Simulation summary

We ran LAK on TiNbRu4Al2 (space group P4/mmm) and found that its cell volume V (8 atoms) is 118.2 Å³.